Cr₃Rh₄ [C2/m, No. 12]; r2SCAN; energy above hull: 88 meV/atom; cohesive energy: 4.67 eV/atom; states at Fermi level: 0.87 per eV per atom; unenhanced Sommerfeld coefficient: 14.28 mJ/(mol K²); density: 9.87 g/cm³
MoPt₂GeSi₂ [Pmc2₁, No. 26]; r2SCAN; energy above hull: 5 meV/atom; cohesive energy: 5.59 eV/atom; states at Fermi level: 0.20 per eV per atom; unenhanced Sommerfeld coefficient: 2.82 mJ/(mol K²); density: 11.23 g/cm³; formation energy with spin-orbit coupling: -0.533 eV/atom
Ti₃Fe₂Rh [P4/mmm, No. 123]; r2SCAN; energy above hull: 0.0 meV/atom; cohesive energy: 5.26 eV/atom; states at Fermi level: 0.44 per eV per atom; unenhanced Sommerfeld coefficient: 6.24 mJ/(mol K²); density: 7.21 g/cm³
K₂Na₃Pb [R3̄m, No. 166]; r2SCAN; energy above hull: 33 meV/atom; cohesive energy: 1.42 eV/atom; states at Fermi level: 0.39 per eV per atom; unenhanced Sommerfeld coefficient: 5.58 mJ/(mol K²); density: 2.46 g/cm³; formation energy with spin-orbit coupling: -0.141 eV/atom
La₄PtAg₃ [P4/mmm, No. 123]; r2SCAN; energy above hull: 44 meV/atom; cohesive energy: 4.24 eV/atom; states at Fermi level: 0.86 per eV per atom; unenhanced Sommerfeld coefficient: 16.32 mJ/(mol K²); density: 8.30 g/cm³; formation energy with spin-orbit coupling: -0.478 eV/atom
CaAg₂Si₂ [I4/mmm, No. 139]; r2SCAN; energy above hull: 10 meV/atom; cohesive energy: 3.73 eV/atom; states at Fermi level: 0.26 per eV per atom; unenhanced Sommerfeld coefficient: 3.10 mJ/(mol K²); density: 5.43 g/cm³
La2InSi2 [Pbam]; r2SCAN; energy above hull: 0.0 meV/atom; cohesive energy: 4.69 eV/atom; states at Fermi level: 0.36 per eV per atom; unenhanced Sommerfeld coefficient: 4.25 mJ/(mol K²); density: 5.81 g/cm³
Mg₃Au₂ [I4/mmm, No. 139]; r2SCAN; energy above hull: 47 meV/atom; cohesive energy: 2.90 eV/atom; states at Fermi level: 0.27 per eV per atom; unenhanced Sommerfeld coefficient: 3.20 mJ/(mol K²); density: 8.51 g/cm³; formation energy with spin-orbit coupling: -0.517 eV/atom
HfZrCTe [P3̄m1, No. 164]; r2SCAN; energy above hull: 67 meV/atom; cohesive energy: 6.48 eV/atom; states at Fermi level: 0.20 per eV per atom; unenhanced Sommerfeld coefficient: 1.84 mJ/(mol K²); density: 9.50 g/cm³; formation energy with spin-orbit coupling: -0.991 eV/atom
SrMgAg₄Zn₂ [R3̄m, No. 166]; r2SCAN; energy above hull: 97 meV/atom; cohesive energy: 2.36 eV/atom; states at Fermi level: 0.40 per eV per atom; unenhanced Sommerfeld coefficient: 7.52 mJ/(mol K²); density: 6.88 g/cm³
Ni₂Cu₃Al₃ [P1̄, No. 2]; r2SCAN; energy above hull: 73 meV/atom; cohesive energy: 4.34 eV/atom; states at Fermi level: 0.31 per eV per atom; unenhanced Sommerfeld coefficient: 5.92 mJ/(mol K²); density: 6.72 g/cm³
Y₃RhPt₂InGe₂ [Amm2, No. 38]; r2SCAN; energy above hull: 51 meV/atom; cohesive energy: 5.46 eV/atom; states at Fermi level: 0.43 per eV per atom; unenhanced Sommerfeld coefficient: 9.00 mJ/(mol K²); density: 9.44 g/cm³; formation energy with spin-orbit coupling: -1.077 eV/atom